Q: What does HSE06 give for orthorhombic BaCu₂SnSe₄ (#40)?
A: The lattice thermal conductivity along a at 300 K by the Boltzmann equation in HSE06 is 1.18 W/(m K), the lattice thermal conductivity along b at 300 K by the Boltzmann equation in HSE06 is 0.94 W/(m K), the lattice thermal conductivity along c at 300 K by the Boltzmann equation in HSE06 is 1.30 W/(m K), the free path beyond which half of the heat is carried at 300 K by the Boltzmann equation in HSE06 is 32.7 nm, the mean lattice thermal conductivity with one isotope of each element at 300 K by the Boltzmann equation in HSE06 is 1.15 W/(m K) and the share of the heat-carrying phonons' scattering that is by four-phonon collisions at 300 K by the Boltzmann equation in HSE06 is 7.5 %.

Task: estimate the r2SCAN + spin-orbit coupling result for conduction-band electrons in monoclinic Ba₂MgB₂S₆ (#12).
Answer: Seebeck coefficient at 300 K (doping 1e+18 per cm³) -531 μV/K, Seebeck coefficient at 300 K (doping 1e+19 per cm³) -334 μV/K, Seebeck coefficient at 300 K (doping 1e+20 per cm³) -152 μV/K and Seebeck coefficient at 300 K (doping 1e+21 per cm³) -32 μV/K

Q: What does r²SCAN give for orthorhombic Sc₆GaS₄ (#63)?
A: The states at the Fermi level per eV per atom of its element (Sc 3d) is 0.81, the states at the Fermi level per eV per atom of its element (Ga 4s) is 0.015, the states at the Fermi level per eV per atom of its element (Ga 4p) is 0.20 and the states at the Fermi level per eV per atom of its element (S 3p) is 0.043.

Task: estimate the r²SCAN result for hexagonal SrZnAl (#187).
Answer: mean Bader basin volume (Sr) 20.3 Å³, mean Bader basin volume (Zn) 29.5 Å³ and mean Bader basin volume (Al) 27.4 Å³

Task: estimate the r2SCAN + spin-orbit coupling result for hexagonal CaAs₂O₆ (#193).
Answer: valence spin splitting 0.00 meV, valence spin splitting coefficient α 0.00 eV Å, conduction spin splitting 0.00 meV and conduction spin splitting coefficient α 0.00 eV Å

Q: What does r²SCAN give for Pd12Pt3Al (P4/mmm)?
A: The plasma frequency is 4.32 eV, the rms Fermi velocity is 2.79 ×10⁵ m/s, the resistivity times mean free path is 9.44 ×10⁻¹⁶ Ω m², the lowest plasma frequency is 3.32 eV, the highest plasma frequency is 4.74 eV and the resistivity times mean free path along best axis is 8.02 ×10⁻¹⁶ Ω m².

Q: What does r²SCAN give for orthorhombic Y₆Zn₂In (#71)?
A: The magnetic moment is 0.00 μB per atom.

Task: estimate the HSE06 + spin-orbit coupling result for valence-band holes in Wadsley–Roth Nb₁₂WO₃₃ (remark: The holes are so heavy that they may hop rather than move in bands, which the calculation assumes).
Answer: highest power factor over relaxation time (300 K) 4.3 ×10¹⁰ W/(m K² s), highest power factor over relaxation time (600 K) 8.2 ×10¹⁰ W/(m K² s) and highest power factor over relaxation time (900 K) 11 ×10¹⁰ W/(m K² s)

Task: estimate the LDA result for LaCuAl2Ga (I4mm).
Answer: volume 18.4 Å³ per atom

Task: estimate the r²SCAN result for monoclinic Ca₆Au₂N (#14).
Answer: states at the Fermi level per eV per atom of its element (Ca 3d) 0.35, states at the Fermi level per eV per atom of its element (Au 5d) 0.025 and states at the Fermi level per eV per atom of its element (N 2p) 0.099

Q: What does HSE06 + spin-orbit coupling give for valence-band holes in tetragonal NbO₂ (#88)?
A: The highest power factor over relaxation time (300 K) is 12 ×10¹⁰ W/(m K² s), the highest power factor over relaxation time (600 K) is 22 ×10¹⁰ W/(m K² s) and the highest power factor over relaxation time (900 K) is 27 ×10¹⁰ W/(m K² s).

Q: What does r2SCAN shifted to the HSE06 gap give for hexagonal KYbO₂ (#194)?
A: The refractive index at long wavelengths is 1.73, the electronic permittivity is 2.99, the refractive index at 589 nm is 1.75, the birefringence at long wavelengths is 0.073, the birefringence at 589 nm is 0.079 and the Abbe number is 63.